First-principles data

Compound, Functional, Result
Nb₂B₃ (010) [Cmcm] deposited on CdSe (112̄0) [P6₃mc], r²SCAN+rVV10, closest atomic contact across the interface 2.61 Å; interfacial dipole -0.505 eV
SrBi₂Ta₂O₉ (100) [Cmc2₁] deposited on AlP (100) [F4̄3m], r²SCAN+rVV10, closest atomic contact across the interface 1.75 Å; interfacial dipole -0.81 eV
NbP (001) [I4₁md] deposited on SrN₂O₆ (100) [Pa3̄], r²SCAN+rVV10, closest atomic contact across the interface 1.78 Å
P4mm BaTiO3(100) on I-42d CuInTe2(001), r²SCAN+rVV10, closest atomic contact across the interface 2.17 Å